Calculated properties

Calculations on monoclinic AuGaS2 (Cc, monoclinic) with r2SCAN+SOC yield a valence-band spin splitting Δv of 17 meV, a valence-band linear Rashba/Dresselhaus spin-splitting coefficient of 0.34 eV Å, a conduction-band spin splitting Δc of 35 meV and a spin-splitting coefficient αCB of 0.79 eV Å.
Calculations on rhombohedral Mo4C3 (R3m, rhombohedral) with SevenNet-0 (machine-learned potential) yield a G_Hill of 56.34 GPa, an aggregate Young's modulus Y (VRH) of 156.6 GPa, an elastic tensor component C11 of 284.4 GPa, an elastic tensor component C12 of 180.8 GPa, an elastic tensor component C13 of 224.6 GPa and an elastic tensor component C33 of 330.3 GPa.
Calculations on the (11-20) surface of Cr2GaC (R-3m) (5.7 Å film) with GGA-PBEsol yield an electronic density of states near the Fermi level (within about 0.2 eV) of 0.888 states/eV per atom and a spin polarization P close to the Fermi level of 43.03 %.
Calculations on cubic Ba2BiZnO6 (Fm-3m, cubic) with r²SCAN yield a N(EF) of 0.53 per eV per atom.
With r2SCAN with HSE06 band edges, we obtain for copper on the magnesium site in tetragonal CuMg2AlSe4 (I-42m, tetragonal) (in the growth that favours it most) (remark: further charges may be stable) a formation energy with the Fermi level at midgap of 0.10 eV.
Calculations on rhombohedral YZnAsO (R-3m, rhombohedral) (at 300 K) with r²SCAN yield a cubic-to-harmonic force ratio in percent at classical thermal displacements of 18, a four-phonon share of heat-carrying phonon scattering in per cent of 8 and a percent of lattice heat conduction due to interband phonon tunneling of 4.
Calculations on IrCu2Zn5 (I4/mmm) with r²SCAN yield a hyperbolic spectral bandwidth Δ(ħω) of 0.00 eV and an average interband contribution to Im(ε) in the 800–2500 nm range of 30.
With GGA-PBEsol, we obtain for orthorhombic RhNiAgTi3 (Amm2, orthorhombic) (on the lattice of RhNiAgAl3) an electronic density of states near the Fermi level (within about 0.2 eV) of 1.230 states/eV per atom.
Calculations on cubic Ti7GaN2 (Fm-3m, cubic) with r²SCAN yield a L* value of 77, an a* (CIELAB colour) of -3, a CIE 1976 b* coordinate of 1 and a C* of 3.
With r²SCAN, we obtain for orthorhombic LaCuO3 (Ama2, orthorhombic) a peak electromechanical coupling k² of the shear thickness mode of 1.3 %, a thin-film piezo coefficient e31f (max.) of 0.24 C/m² and a maximum harvesting FOM (e31,f)²/(ε_0ε_r) of 0.4 GPa.
Calculations on cubic VCo (Pm-3m, cubic) with r²SCAN yield a volume of 12.1 Å³ per atom.
With r²SCAN, we obtain for orthorhombic CsWSbO6 (Ima2, orthorhombic) a computed smallest valence-to-conduction band separation at the same k-point of 3.58 eV and a computed Eg (with SOC) of 3.34 eV.
Calculations on hexagonal NbAs (P-6m2, hexagonal) with r²SCAN yield a Raman shift Δν̃ of the most intense peak of 265 cm^-1.
Calculations on substitutional germanium on the arsenic site in rhombohedral Ti2Ru3As2 (R3m, rhombohedral) (site 3a at 0 0 0.25) with r2SCAN with HSE06 band edges yield an acceptor ionization energy (-/0) of 0.00 eV and a (-/0) acceptor level below the conduction band of 0.89 eV.
Calculations on amorphous Ta0.6Al0.4O2.1 on a GaN substrate with r2SCAN with hybrid band edges (remark: a learned potential made the glass; this method failed a lab check: barrier for electrons) yield a conduction band discontinuity (Ta0.6Al0.4O2.1 relative to GaN) of 1.794 eV.
With r2SCAN+SOC, we obtain for holes in Sr2Sb2O2S3 (C2/m) a maximum S²σ/τ at room temperature for abs(S) ≥ 100 μV/K of 5.8 ×10¹⁰ W/(m K² s) and a maximum S²σ/τ at 600 K for abs(S) ≥ 100 μV/K of 28 ×10¹⁰ W/(m K² s).
With r²SCAN, we obtain for trigonal Ba2ScAl3O8 (P3, trigonal) a volume of 15.8 Å³ per atom.
With r2SCAN+U, we obtain for monoclinic Rb5LiNiSi2O8 (C2/c, monoclinic) a phonon cut-off frequency ν_max of 984 cm^-1, a highest LO phonon frequency at Γ of 984 cm^-1, a mean vibrational frequency of 344 cm^-1, a Debye temperature θD from the average phonon frequency of 659 K, a max. phononic bandgap width of 144 cm^-1 and a zero-point energy of 63.9 meV per atom.
With r2SCAN+U, we obtain for tetragonal TlPuF4 (P4/mmm, tetragonal) a hull distance of 32 meV per atom and a density ρ of 8.15 g cm⁻³.
Calculations on rhombohedral Cu3ScSe3 (R-3, rhombohedral) with HSE yield a computed smallest valence-to-conduction band separation at the same k-point of 1.83 eV.
With r2SCAN with HSE06 band edges, we obtain for substitutional carbon on the oxygen site in trigonal BaTa2O6 (P-31m, trigonal) (in the growth that favours it most) (remark: further charges may be stable) an E_f(q = +1, EF = E_VBM) of 1.75 eV, an E_f(q = 0, EF = E_VBM) of 4.92 eV and an E_f(q = -1, EF = E_VBM) of 7.98 eV.
Calculations on orthorhombic Ba3Al2As4 (Pnma, orthorhombic) (at 300 K) with r2SCAN+rVV10 yield a κL along a in a single 100 nm grain of 0.76 W/m-K, a lattice contribution to the thermal conductivity along b within one grain of size 100 nm of 0.97 W/m-K and a single-grain lattice thermal conductivity κl (c axis, 100 nm grain) of 0.81 W/m-K.
With r2SCAN with HSE06 band edges, we obtain for substitutional fluorine on the sulfur site in triclinic Lu5GaS9 (P-1, triclinic) (site 2i at 0.09 0.98 0.81, in the growth that favours it most) an E_f(q = +1, EF = E_VBM) of -0.28 eV and an E_f(q = 0, EF = E_VBM) of 2.43 eV.
With r2SCAN+U, we obtain for BiFe2CmO6 (Pmc21) a number of 6s electrons per bismuth atom in filled states of 1.8, a mean energy of the filled bismuth 6s states measured from the valence band edge of -8.46 eV, a number of 6p electrons per bismuth atom in filled states of 1.3, a mean energy of the filled bismuth 6p states measured from the valence band edge of -3.96 eV, a number of 3d electrons per iron atom in filled states of 5.7 and a mean energy of the filled iron 3d states measured from the valence band edge of -5.72 eV.